PrCuSb2 (P4/nmm) by r2SCAN+rVV10 (remark: 4f moments left out) → total spin moment per formula unit 0.00 μB
ZnRh2SiS6 (No. 74) by r2SCAN+rVV10 → magnetic moment 0.00 μB/formula unit
Ba2FeO4 (No. 14) by r2SCAN → net moment per formula unit 0.00 μB
CsCo20As6 (No. 164) by r2SCAN → total magnetic moment per formula unit 34.85 μB
PtS-type platinum(II) oxide by r2SCAN → net magnetic moment 0.00 μB/formula unit
Cs3Bi5O9 (No. 157) by r2SCAN+rVV10 → magnetic moment 0.00 μB per formula unit
tetragonal perovskite PbVO3 by r2SCAN → total magnetic moment per formula unit 0.00 μB
BiCd2Br2 (No. 14) by r2SCAN+D4 → total spin moment 0.00 μB/formula unit
dehydroxylated pyrophyllite (Al2Si4O11) (P-1) by r2SCAN+D4 → total spin moment 0.00 μB per formula unit
PtAsP (No. 198) by r2SCAN → magnetic moment 0.00 μB per formula unit
fluorite-type AuIn2 by r2SCAN → magnetic moment per formula unit 0.00 μB
Ta2Co3Si2 (R3m) by r2SCAN → net moment 2.99 μB/formula unit
Fe2W3O12 (No. 7) by r2SCAN+U → net moment per formula unit 0.00 μB
wurtzite-stannite Cu2MnSiSe4 by r2SCAN → total magnetic moment 0.00 μB per formula unit
Ba3Ag3Cd8 (No. 71) by r2SCAN → total spin moment 0.00 μB/formula unit
barium cuprate (No. 5) by HSE06+D3 → total spin moment 0.00 μB/formula unit